DFT results

Task: estimate the r2SCAN+rVV10 result for K3Ac3SnS8 in R-3m.
Answer: volume 31 Å³ per atom

Q: What does DFT (r2SCAN) give for interstitial C in amorphous HfAl2O5 (mean over sites) (remark: the same calculation in HSE06 failed its lab check; a learned potential made the glass)?
A: The transition level ε(2-/4-) measured from the VBM is 3.29 eV, the transition level ε(2+/-) measured from the VBM is 2.73 eV, the transition level ε(-/4-) measured from the VBM is 3.17 eV and the transition level ε(2+/2-) measured from the VBM is 2.78 eV.

Q: What does r2SCAN+U give for NpBe2TlCl8 in R-3, #148?
A: The E_hull is 56 meV atom⁻¹ and the mass density is 4.03 g/cm^3.

Task: estimate the DFT (r2SCAN) result for Mo2UO8 in Pban, #50.
Answer: shear modulus μ 69 GPa and Young's modulus 179 GPa

Task: estimate the r2SCAN+U shifted to the HSE06 gap result for BaFePO4F2 in P21/c, #14.
Answer: optical absorption edge at 1 μm⁻¹ (direct transitions only) 3.75 eV, calculated absorption onset energy minus bandgap 0.08 eV, optical absorption edge at 10 μm⁻¹ (direct transitions only) 4.13 eV, absorption coefficient at 589 nm from direct transitions 0.00 per μm and ideal PCE at 0.5 μm absorber thickness (direct transitions only) 0.4 %

Task: estimate the rev-vdW-DF2 result for TiMoSe3Te in Cm, #8 (same cell size and shape as HfTiSe3Te).
Answer: average DOS within approximately ±0.2 eV of the Fermi level 0.858 states/eV per atom

Q: What does MACE-MPA-0 (machine-learned potential) give for NiPt4Co5 in P3m1, #156?
A: The c44 is 40.31 GPa, the VRH Poisson's ratio is 0.352, the longitudinal sound speed in the polycrystalline material is 4.711 km s⁻¹, the polycrystalline transverse sound velocity is 2.250 km s⁻¹ and the elastic-constant Debye temperature T_D is 318.0 K.

Q: What does DFT (r2SCAN) give for a neutral P vacancy in HfP2 in Pnma (site 4c at 0.11 0.25 0.46, P-rich)?
A: The formation energy without structural relaxation is 1.26 eV.

Q: What does hybrid DFT (HSE06) give for the (110) surface of TiRh5Ga4 in P4/mmm (6.2 Å film)?
A: The calculated energy band gap is 0.0 eV.

Task: estimate the hybrid DFT (HSE06) result for In2Te2S in Imm2.
Answer: calculated lowest direct bandgap 1.82 eV

Q: What does r2SCAN+rVV10 give for LiYGe in P-62m?
A: The volume is 20 Å³ per atom.

Task: estimate the DFT (r2SCAN) result for Al16Pt7Zr6 in Fm-3m, #225.
Answer: K_0 159 GPa

Q: What does SCAN+rVV10 give for C10H8As3O6V in C2, #5?
A: The calculated energy band gap is 1.9 eV.

Q: What does DFT (r2SCAN) give for NiSnB2O6 in R-3, #148?
A: The E_f is -2.1 eV atom⁻¹.

Task: estimate the r2SCAN+rVV10 result for Bi5Ti3Na in P6/mmm, #191.
Answer: resistivity–mean free path product along the worst axis 134 ×10⁻¹⁶ Ω m²

Task: estimate the hybrid DFT (HSE06) result for ZnAg2SiS2Te2 in Fmm2, #42.
Answer: E_f -0.4 eV atom⁻¹